PBEsol run on AlB2N3 (No. 119), ε_biax = +1% in the (100) plane, all other strains zero finished: energy difference ΔE with respect to the unstrained lattice = 3.517 meV per atom, average in-plane stress (tensile positive) = 7.754 GPa